Q: What does r2SCAN with HSE06 band edges give for C on O's site in SbP5O14 (space group Pnma) (site 8d at 0.12 0.5 0.68)?
A: The (2+/1+) charge transition level above the VBM is 1.41 eV, the (2+/1+) charge transition level below the CBM is 4.92 eV, the (1−/2−) charge transition level above the VBM is 3.39 eV and the (1−/2−) charge transition level below the CBM is 2.93 eV.

Task: estimate the r²SCAN result for CaRh2GeSi (space group I4mm).
Answer: shear modulus G 73.4 GPa, Young's modulus (Y) 183 GPa, Poisson coefficient 0.25, crystal density 6.69 g/cm³, bulk modulus B 119 GPa and universal elastic anisotropy (AU) 0.25

Q: What does r²SCAN give for Ti4In2BN (space group P-3m1)?
A: The principal component of the electric field gradient at the indium site is -24.1 ×10²¹ V/m², the EFG asymmetry (In) is 0.00, the magnitude of the In quadrupole coupling constant is 450 MHz, the highest-frequency In NQR line is 75.0 MHz, the principal component of the electric field gradient at the boron site is 0.13 ×10²¹ V/m² and the EFG asymmetry (B) is 0.00.

Task: estimate the HSE06 result for tetragonal Fe-Ni-Pd compound Fe2NiPd (space group P4/mmm).
Answer: calculated energy gap 0.00 eV